* PuPt (Pm-3m): HSE06 (remark: doubtful: it includes the strain energy of another functional's geometry) energy relative to the Cmcm phase 374.1 meV/atom